Within PBEsol, fluorite-type CoSi₂ is found to have a volume of the conventional unit cell (12 atoms) of 150.0 Å³.

TiNb2Ni3 (P4/mmm) was studied in PBEsol, where its volume of the conventional unit cell equals 80.91 Å³ and its number of atoms in the cell equals 6.

GaB5P6 (Cm) was studied in GFN1-xTB (tight binding), where its volume of the conventional unit cell (Z = 2) equals 327.3 Å³.

HgO (Pnma) was studied in PBE, where its volume of the conventional unit cell equals 149.8 Å³ and its number of atoms in the cell equals 8.

Sn₂Hf₆Ge (P6̄2m) was studied in r2SCAN, where its volume of the conventional unit cell equals 189.3 Å³ and its number of formula units Z equals 1.

Within r2SCAN, Rh₂ThAs (Pnma) is found to have a volume of the conventional unit cell of 295.8 Å³, a number of formula units Z of 4 and a volume per atom of 18.49 Å³.

InAg₂Sc (Fm3̄m) was studied in revTPSS, where its volume of the conventional unit cell equals 299.2 Å³ and its number of atoms in the cell equals 16.

Within PET-OMAD-S (machine-learned potential), Zr2TaNbO8F2 (P2) is found to have a volume of the conventional unit cell (14 atoms) of 184.2 Å³.

Within PET-MAD-S 1.6 (machine-learned potential), AuPdSrSi₂ (I4̄m2) is found to have a volume of the conventional unit cell (10 atoms) of 191.0 Å³.

Within r2SCAN, Co₈RhTi₃ (P2/m) (remark: doubtful) is found to have a volume of the conventional unit cell of 143.1 Å³, a number of formula units Z of 1 and a volume per atom of 11.92 Å³.

Al₄Fe₅W (P4/mmm) was studied in r2SCAN, where its volume of the conventional unit cell (Z = 1) equals 128.0 Å³.

GeTe (F-43m) was studied in CHGNet 0.3.0 (machine-learned potential), where its volume of the conventional unit cell equals 292.5 Å³ and its number of atoms in the cell equals 8.